Simulation summary

| crystal | space group | system | method | remark | result |
|---|---|---|---|---|---|
| orthorhombic TaPdPt₂ | Pmmn | - | r2SCAN+rVV10 | - | density 18.41 g/cm³; energy above competing phases -34 meV/atom; cohesive energy 6.99 eV/atom; states at Fermi level 0.40 per eV per atom |
| trigonal Ge₂Sb₂Se₅ | P3̄m1 | Sb vacancy (V(Sb)), growth conditions giving the lowest defect formation energy | r2SCAN+rVV10 with HSE06 band edges | Its formation energy is below zero at every Fermi level, so either the crystal takes up this defect in bulk, or a competing phase that would limit it isn't listed | formation energy with Fermi level at valence band top (charge 0) -0.37 eV; formation energy with Fermi level at valence band top (charge -1) -0.37 eV; formation energy with Fermi level at valence band top (charge -2) -0.37 eV; formation energy with Fermi level at valence band top (charge -3) -0.36 eV |
| rhombohedral In₃CrCl₆ | R3̄c | - | r2SCAN+U+rVV10 | - | energy above hull 52 meV/atom; density 3.65 g/cm³ |
| C12H14CdI2N2 | C2/c | - | r2SCAN+rVV10 | - | electron mass (along b) 0.73 m_e; electron mass (at 13° from the normal to the ab plane) 9.2 m_e; electron mass (at 13° from a) 18 m_e |
| orthorhombic Ca₃Pd₃Ga₂ | Cmcm | - | r2SCAN | - | absorption of a small sphere in water (400 to 700 nm) 31 μm²/μm³; absorption of a small sphere in water (700 to 1350 nm) 4.3 μm²/μm³ |
| monoclinic BaSrLa₂Se₆ | Cm | - | HSE06 | - | calculated smallest direct gap 3.168 eV |
| 2H-YCuO₂ | - | -1% (0001) biaxial strain | PBEsol | - | static dielectric constant 10.8 |
| P4/mbm Mo3B2(110) on P42/nmc HfO2(100), fit 2 | - | - | r2SCAN+rVV10 | - | shortest distance across 2.13 Å; interface dipole 1.78 eV |
| monoclinic Sc₆C₂Se₃S | C2/m | - | r2SCAN | - | elastic constant (C11) 219 GPa; elastic constant (C12) 53.2 GPa; elastic constant (C13) 60.9 GPa; elastic constant (C22) 220 GPa; elastic constant (C23) 60.4 GPa; elastic constant (C33) 209 GPa |
| tetragonal CoZn₆Pd | P4/mmm | - | PBEsol+DMFT | - | largest lasting moment of a d shell in the paramagnet 0.305 μB; largest instantaneous moment of a d shell 1.311 μB; mass enhancement of the quasiparticles 1.315 |
| two-layer pseudowollastonite (monocalcium silicate) | C2/c | - | HSE06 | - | calculated band gap 6.52 eV |
| rhombohedral dipotassium magnesium dicarbonate | R3̄m | - | r2SCAN | - | quadrupole coupling size (Mg) 2.65 MHz; highest NQR line (Mg) 0.796 MHz; field gradient Vzz (C) 3.06 ×10²¹ V/m²; field gradient's asymmetry (C) 0.00; field gradient Vzz (O) -13.2 ×10²¹ V/m²; field gradient's asymmetry (O) 0.96 |
| monoclinic ZrTi₂SnS₈ | P2/m | Sb dopant on a Sn site (Sb(Sn)), site fraction 1/4 | r2SCAN+D3(BJ) | - | substitution energy 0.79 eV |
| orthorhombic SrIn₃ | Cmcm | - | r2SCAN | - | reflectance (450 nm) 63 %; reflectance (550 nm) 69 %; reflectance (633 nm) 70 %; reflectance (650 nm) 70 % |
| orthorhombic Rh₂HfSi | Cmcm | - | r2SCAN | - | net magnetic moment 0.00 μB/atom |
| Hg2P2O7·2H2O | P-1 | - | r2SCAN | - | energy above hull 5 meV/atom; cohesive energy 3.97 eV/atom; density 5.34 g/cm³; formation energy with spin-orbit coupling -1.463 eV/atom |